Formula	Symmetry	Theory	Refractive index at 589 nm (along a)	Refractive index at 589 nm (along b)	Refractive index at 589 nm (along c)
Ba5As2O2	Ima2	r2SCAN+rVV10 shifted to the HSE06 gap	2.97	3.45	3.24